Calculated properties

Q: What does r2SCAN+U+rVV10 give for I3 Li1 Mn1 in No. 12?
A: The layer electron affinity is 2.96 eV, the layer thickness between outermost nuclei is 9.90 Å, the layer strain when freed is 0.0 %, the layer spacing in the crystal is 11.68 Å and the shortest contact between layers is 4.23 Å.

Task: estimate the DFT-r2SCAN result for RbPO3 in P21/c.
Answer: density 3.29 g/cm³, energy above competing phases -85 meV/atom and cohesive energy 4.98 eV/atom

Task: estimate the DFT-r2SCAN result for Li2 Pb1 Pd1 in No. 216.
Answer: states at Fermi level with spin-orbit coupling 0.34 per eV per atom

Q: What does r2SCAN+rVV10 give for Cr2 O8 Zr1 in No. 164?
A: The density is 3.57 g/cm³.

Task: estimate the DFT-HSE06 result for the (100) surface of K5H3F2 in C2/m (11.1 Å film).
Answer: surface electron affinity 0.87 eV

Q: What does DFT-HSE06 give for B1 P1 Si2 in No. 122?
A: The calculated band gap is 0.95 eV.

Task: estimate the HSE06 + SOC result for electrons in anhydrite (CaSO4) in Cmcm.
Answer: highest power factor over relaxation time (300 K) 3.0 ×10¹⁰ W/(m K² s), highest power factor over relaxation time (600 K) 8.3 ×10¹⁰ W/(m K² s) and highest power factor over relaxation time (900 K) 16 ×10¹⁰ W/(m K² s)

Q: What does r2SCAN+U give for O7 V3 in No. 15?
A: The bulk modulus is 83 GPa.

Q: What does OFR2 give for PrAs in Fm-3m (remark: 4f levels left out)?
A: The calculated band gap is 0.00 eV.

Task: estimate the r2SCAN+D3(BJ) result for ordered In₀.₅Ga₀.₅S₀.₅Te₀.₅ in No. 160.
Answer: energy of formation -0.57 eV/atom

Q: What does DFT-PBEsol give for V4Ni in C2/m (+1.5% biaxial strain in the (001) plane)?
A: The lowest optical phonon at the zone centre (negative if imaginary) is 125.1 cm⁻¹.

Task: estimate the DFT-r2SCAN result for DyGaO3 in Ia-3.
Answer: density 7.62 g/cm³ and energy above competing phases 29 meV/atom

Task: estimate the DFT-r2SCAN result for Hf2GaGe in P21/m.
Answer: mean interband ε2 from 800 to 2500 nm 20

Task: estimate the DFT-HSE06 result for C7H6CuN4 in Cmcm.
Answer: calculated band gap 3.77 eV

Q: What does r2SCAN+rVV10 give for Ag1 S1 Y3 in No. 62?
A: The plasma frequency is 1.81 eV, the rms Fermi velocity is 2.33 ×10⁵ m/s, the resistivity times mean free path is 38.6 ×10⁻¹⁶ Ω m², the lowest plasma frequency is 0.83 eV, the highest plasma frequency is 2.64 eV and the resistivity times mean free path along best axis is 19.5 ×10⁻¹⁶ Ω m².

Q: What does r2SCAN+rVV10 give for RbHg2AlSe4 in I222?
A: The distance to the next valence band is 0.22 eV.